Calculated properties

## ordered Cd0.2Zn0.8Se (space group I-4m2)
AMSET without the carriers' screening of phonons (r2SCAN's bands fitted to HSE06's, with spin-orbit coupling) results
electron mobility at 900 K (AMSET): 90 cm²/Vs
AMSET power factor at 900 K and optimal electron doping: 5.1 μW/(cm K²)
AMSET thermopower at n = 10¹⁹ cm⁻³ and T = 900 K: -198 uV/K
peak n-type ZT at 900 K with an assumed lattice thermal conductivity: 0.35
electron mobility μe at 900 K along the second-highest-mobility axis (AMSET): 92 cm²/Vs
intrinsic electron–polar-phonon scattering rate at 900 K: 118.4 per ps

## Be2CuGaTe4 (space group I-42m)
AMSET without the carriers' screening of phonons (r2SCAN's bands fitted to HSE06's, with spin-orbit coupling) results
electron mobility at 900 K (AMSET): 69 cm²/Vs
AMSET power factor at 900 K and optimal electron doping: 12.1 μW/(cm K²)
AMSET thermopower at n = 10¹⁹ cm⁻³ and T = 900 K: -309 uV/K
peak n-type ZT at 900 K with an assumed lattice thermal conductivity: 0.73
electron mobility μe at 900 K along the second-highest-mobility axis (AMSET): 62 cm²/Vs
intrinsic electron–polar-phonon scattering rate at 900 K: 60.3 per ps

## CsScTe2 (space group R-3m), temperature: 900, bands: hse06, carriers: electrons, doping: 19
AMSET without the carriers' screening of phonons (r2SCAN's bands fitted to HSE06's, with spin-orbit coupling) results
electron mobility at 900 K (AMSET): 6 cm²/Vs
electron mobility μe at 900 K along the second-highest-mobility axis (AMSET): 7 cm²/Vs
relative contribution of polar optical phonons to electron scattering in the pure crystal at 900 K: 97 %
intrinsic electron–polar-phonon scattering rate at 900 K: 435.5 per ps
electron drift mobility μ computed using AMSET at a carrier density of 10¹⁹ cm⁻³ and 900 K: 6 cm²/Vs
electron conductivity σn at 900 K (10¹⁹ electrons/cm³, AMSET): 9 S/cm

## MoTe12W5 (space group P-62m), temperature: 900, bands: hse06, carriers: electrons, doping: 19
AMSET without the carriers' screening of phonons (r2SCAN's bands fitted to HSE06's, with spin-orbit coupling) results
electron mobility at 900 K (AMSET): 83 cm²/Vs
electron mobility μe at 900 K along the second-highest-mobility axis (AMSET): 100 cm²/Vs
relative contribution of polar optical phonons to electron scattering in the pure crystal at 900 K: 69 %
intrinsic electron–polar-phonon scattering rate at 900 K: 19.5 per ps
electron drift mobility μ computed using AMSET at a carrier density of 10¹⁹ cm⁻³ and 900 K: 48 cm²/Vs
electron conductivity σn at 900 K (10¹⁹ electrons/cm³, AMSET): 77 S/cm